DFT results

SrThN2 [R-3m] was studied in r2SCAN, where its nearest neighbours (Th–N) equals 2.50 Å and its nearest neighbours (Sr–N) equals 2.78 Å.